We ran r²SCAN+D4 on LiCdBi (space group F-43m, No. 216) and found that its unit cell volume is 312.2 Å³ and its number of formula units Z is 4.
When TlPd2O3 (space group R-3m, No. 166) is calculated with r²SCAN, the unit-cell volume (hexagonal axes, 36 atoms) is 568.1 Å³ and the volume per atom is 15.78 Å³.
We ran MACE-MPA-0 (machine-learned potential) on RhCoNi3 (space group Imm2) and found that its volume of the conventional unit cell is 117.6 Å³ and its number of formula units Z is 2.
When BaGdSb (space group I4/mmm, No. 139) is calculated with PBE, the unit cell volume (Z = 4) is 440.5 Å³.
We ran HSE06 on CaAg5Ga (space group I-4m2, No. 119) and found that its conventional cell volume (Z = 2) is 274.8 Å³.
We ran PET-OMAD-S (machine-learned potential) on TiPt2Al5 (space group I4/mmm, No. 139) and found that its volume of the unit cell (Z = 2) is 240.5 Å³ and its volume per atom is 15.03 Å³.
We ran PBEsol on MgZnO2 (space group P-3m1) and found that its unit cell volume is 114.6 Å³, its number of atoms in the cell is 12 and its volume per atom is 9.548 Å³.
We ran PBEsol on Y3CdAl3Ge2 (space group P-62m) and found that its unit cell volume is 183.4 Å³ and its number of atoms in the cell is 9.
When Ge3Si2 (space group R3m, No. 160) is calculated with PET-OMat-S (machine-learned potential), the volume of the conventional unit cell (hexagonal axes) is 670.2 Å³ and the number of formula units Z is 6.
When Cs4AgAuBr2 (space group I4/mmm) is calculated with r²SCAN+rVV10, the cell volume V (16 atoms) is 760.3 Å³.
We ran PBEsol on copper indium ditelluride (CuInTe2) (space group I-42d, No. 122) and found that its volume of the conventional unit cell (Z = 4) is 473.0 Å³.
When SrCa3Ge2O8 (space group Pm) is calculated with MACE-MPA-0 (machine-learned potential), the volume of the conventional unit cell (14 atoms) is 178.4 Å³.
We ran LDA on LiAgC2N2 (space group R-3m, No. 166) and found that its cell volume (hexagonal axes, Z = 3) is 230.1 Å³.
When Al3O4 (space group C2/m, No. 12) is calculated with r²SCAN, the cell volume (Z = 12) is 832.4 Å³ and the volume per atom is 9.910 Å³.
When AlZnSbO (space group P4/nmm, No. 129) is calculated with r²SCAN, the cell volume V (Z = 2) is 131.3 Å³.
We ran r²SCAN on WAl3 (space group I4/mmm, No. 139) and found that its conventional cell volume (Z = 2) is 119.2 Å³.
We ran revPBE on PtPd (space group Pm-3m, No. 221) and found that its cell volume V is 31.60 Å³, its number of atoms in the cell is 2 and its volume per atom is 15.80 Å³.
When Au2TcI6 (space group R-3, No. 148) is calculated with r²SCAN+rVV10, the unit cell volume (hexagonal axes, Z = 3) is 885.9 Å³ and the volume per atom is 32.81 Å³.
We ran rVV10 on C28H14S2 (space group P-1) (remark: doubtful: the cell isn't fully relaxed) and found that its unit cell volume is 893.8 Å³ and its number of atoms in the cell is 88.
We ran HISS on Ti3Sn (space group Pm-3m, No. 221) and found that its unit cell volume (Z = 1) is 71.01 Å³.
When CsTaI6 (space group R-3, No. 148) is calculated with rev-vdW-DF2, the conventional cell volume (hexagonal axes, Z = 3) is 974.6 Å³ and the volume per atom is 40.61 Å³.
We ran r²SCAN on MoCu4Al3 (space group P4/mmm) and found that its unit cell volume (Z = 1) is 104.6 Å³ and its volume per atom is 13.08 Å³.
We ran PET-OMAD-S (machine-learned potential) on BaCd2C3N6 (space group C2/m, No. 12) and found that its conventional cell volume (24 atoms) is 355.3 Å³.
We ran PBE+U on inverse spinel cobalt gallate (space group Imma, No. 74) and found that its cell volume (Z = 4) is 298.8 Å³.